DFT results

Within DFT (LDA), CoPt (Pmma) is found to have a net moment per formula unit of 2.18 μB.
tetragonal Pt2CoV (I4/mmm, No. 139) was studied in DFT (r2SCAN) (remark: the magnetic order is undecided), where its total magnetic moment equals 0.00 μB per formula unit.
Na2V(CO3)(PO4) (P21) was studied in r²SCAN+U, where its net moment m per formula unit equals 2.00 μB.
Within DFT (r2SCAN), orthorhombic VHgAgO4 (Cmcm, No. 63) is found to have a net moment m per formula unit of 0.00 μB.
Within DFT (PBE), tetragonal Zr2SiAs3 (P-4m2, No. 115) is found to have a total magnetic moment per formula unit of 0.00 μB.
orthorhombic Fe2Ir2CaSrGe4 (C222, No. 21) was studied in DFT (LDA) (remark: another spin order may be lower), where its net magnetic moment equals 2.01 μB per formula unit.
monoclinic Ir15Ta3B2 (Cm, No. 8) was studied in DFT (PBE), where its magnetic moment equals 0.00 μB/formula unit.
H4NiO2F2 (C2/m) was studied in DFT (r2SCAN) (remark: another spin order may be lower), where its magnetic moment equals 2.00 μB/formula unit.
rhombohedral As2Se6S6 (R32, No. 155) was studied in r²SCAN+rVV10, where its net magnetic moment equals 0.00 μB per formula unit.
Within DFT (r2SCAN), hexagonal Ga3RuMg2 (P63/mmc, No. 194) is found to have a net moment m per formula unit of 0.46 μB.
Within r²SCAN+rVV10, tetragonal ZnRaAsF (P4/nmm, No. 129) is found to have a magnetic moment per formula unit of 0.00 μB.
Within r²SCAN+rVV10, tetragonal MoVCoO6 (P42nm, No. 102) is found to have a magnetic moment of 2.00 μB/formula unit.
Within DFT (r2SCAN), cubic AlVFe2 (F-43m, No. 216) is found to have a magnetic moment per formula unit of 3.18 μB.
Within DFT (r2SCAN), Pt3In2 (R-3m) is found to have a net magnetic moment of 0.00 μB per formula unit.
rhombohedral Mo6Li3S8 (R3, No. 146) was studied in DFT (r2SCAN) (remark: the magnetic order is undecided), where its magnetic moment equals 0.99 μB/formula unit.
Mg3Mn2N4 (C2/m) was studied in DFT (r2SCAN), where its total magnetic moment equals 0.22 μB/formula unit.
Within r²SCAN+U, tetragonal V4O5 (I4/m, No. 87) is found to have a total magnetic moment of 0.00 μB per formula unit.
MnGaO3 (P63/mmc) was studied in DFT (PBEsol) (remark: another spin order may be lower), where its total spin moment equals 4.0 μB per formula unit.
hexagonal Ni2Ba2Br (P-6m2, No. 187) was studied in DFT (r2SCAN) (remark: the magnetic order is undecided), where its net magnetic moment equals 0.54 μB per formula unit.
Within DFT (PBEsol), orthorhombic Ni6Au2Pd3Mn (Pmm2, No. 25) (remark: doubtful; another spin order may be lower) is found to have a total spin moment of 7.73 μB per formula unit.
YCu3BeS4 (Pc) was studied in DFT (PBE), where its net magnetic moment equals 0.00 μB per formula unit.
Within PW91, Na3Cr3GeO8 (P2/m) (remark: another spin order may be lower) is found to have a total magnetic moment per formula unit of 3.0 μB.
hexagonal EuK3Si2O7 (P63/mmc, No. 194) was studied in DFT (r2SCAN), where its total spin moment equals 6.00 μB per formula unit.
calcite-type aluminum orthoborate was studied in hybrid DFT (HSE06), where its magnetic moment equals 0.00 μB per formula unit.